DFT results

Calculations on B2TeO5 (space group C2/c) with r²SCAN+rVV10 yield an effective mass of electrons at an angle of 12° to [10−1] of 2.5 m_e, an electron effective mass along b of 3.3 m_e and an effective mass of electrons at an angle of 10° to [101] of 3.5 m_e. Calculations on LiNbO3-type SnZnO3 with r2SCAN yield an electron eff. mass (ab plane) of 0.23 m_e and a conduction-band effective mass along c of 0.23 m_e. With r²SCAN+U, we obtain for V4OF11 (space group P1, no. 1) an electron effective mass in a direction tilted 2 degrees from the a axis of 3.4 m_e and an electron effective mass m* along a direction tilted 4° from the reciprocal axis b* of 32 m_e. With r2SCAN, we obtain for MnBeKS3 (space group Cmcm, no. 63) an electron effective mass along [100] of 0.45 m_e, an electron effective mass along b of 14 m_e and a conduction-band effective mass along c of 45 m_e. Calculations on C6H8N6O4 (space group P-1, no. 2) with r²SCAN+rVV10 yield an effective mass of electrons at an angle of 22° to [10−1] of 2.8 m_e and an effective mass of electrons at an angle of 7° to [101] of 5.9 m_e. With r²SCAN+rVV10, we obtain for Rb2KScBr6 (space group P21/c) an effective mass of electrons at an angle of 12° to the normal of the ab plane of 7.1 m_e, an electron effective mass along b of 8.3 m_e and an electron effective mass in a direction tilted 12 degrees from the a axis of 12 m_e. With r²SCAN+rVV10, we obtain for K3Al2Bi3 (space group Cmcm) a conduction-band effective mass along c of 0.28 m_e, an electron effective mass along [100] of 0.46 m_e and an electron effective mass along b of 2.1 m_e. With r²SCAN+rVV10, we obtain for C14H16N2O (space group P-1) an electron effective mass me* (14° off the b-axis) of 5.3 m_e, a conduction-band effective mass 19° off the bc-plane normal of 15 m_e and an effective mass of electrons at an angle of 14° to the normal of the ab plane of 47 m_e. With r2SCAN, we obtain for CaSbO3 (space group R3, no. 146) an electron eff. mass (ab plane) of 1.0 m_e and a conduction-band effective mass along c of 1.1 m_e. With r²SCAN+U, we obtain for AgFeMo2O8 (space group C2/c) an electron effective mass along [100] of 1.8 m_e and an electron effective mass along b of 5.5 m_e. Calculations on SrBa2Li4As4 (space group Immm, no. 71) with r2SCAN yield an electron effective mass along b of 0.18 m_e, an electron effective mass along [100] of 1.1 m_e and a conduction-band effective mass along c of 10 m_e. Calculations on Ca3Co3(AsO4)4 (space group P21/c) with r²SCAN+U yield an electron effective mass along b of 3.2 m_e, a conduction-band effective mass 6° off the bc-plane normal of 3.3 m_e and an electron effective mass me* at 6° from c of 5.4 m_e.